Simulation summary

| Compound | Symmetry | Case | Method | Remark | Result |
|---|---|---|---|---|---|
| ZnTe(001) with an Os overlayer | - | - | r²SCAN | - | interface energy 2.13 J/m² |
| rhombohedral Nb3O | R-3c, no. 167 | - | r²SCAN | - | absorption of a small sphere in water (400 to 700 nm) 10 μm²/μm³; absorption of a small sphere in water (700 to 1350 nm) 4.3 μm²/μm³ |
| orthorhombic Sc4NbN5 | Immm, no. 71 | - | r²SCAN | - | elastic constant (C11) 460 GPa; elastic constant (C12) 117 GPa; elastic constant (C13) 126 GPa; elastic constant (C22) 497 GPa; elastic constant (C23) 114 GPa; elastic constant (C33) 466 GPa |
| UCd | P4/mmm | - | PET-OMat-S (machine-learned potential) | - | lowest optical phonon at the zone centre (negative if imaginary) 90.31 cm⁻¹ |
| ZrAs2Te | Pm | - | r2SCAN+rVV10 shifted to the HSE06 gap | - | calculated onset above band gap 0.51 eV; onset of direct absorption at 10 per μm 1.00 eV; direct absorption at 589 nm 50 per μm; efficiency of an ideal solar cell 0.5 μm thick by direct absorption 1.8 % |
| GdYN2 | R-3m | - | r²SCAN | - | magnetisation 1.36 T |
| inverse perovskite Sr3GeO | Pnma, no. 62 | Ge vacancy (VGe) | r2SCAN+rVV10 with HSE06 band edges | further charges may be stable | transition level above valence band (+2/+1) 0.71 eV; transition level below conduction band (+2/+1) 0.02 eV; transition level above valence band (+1/0) 0.73 eV; transition level below conduction band (+1/0) 0.01 eV |
| tetragonal CaCl2 | - | mobile electrons | r2SCAN + SOC | - | highest power factor over relaxation time (300 K) 8.4 ×10¹⁰ W/(m K² s); highest power factor over relaxation time (600 K) 32 ×10¹⁰ W/(m K² s); highest power factor over relaxation time (900 K) 57 ×10¹⁰ W/(m K² s) |